First-principles data

With DFT-HSE06, we obtain for Mn3HgS2Se2 (space group R3m) (remark: not the ground state) a maximum site-projected spin moment of 4.604 Bohr magnetons.
With N12, we obtain for CrHfF6 (space group I4/mmm) (pressure: 6 GPa) a maximum site-projected spin moment of 3.658 Bohr magnetons.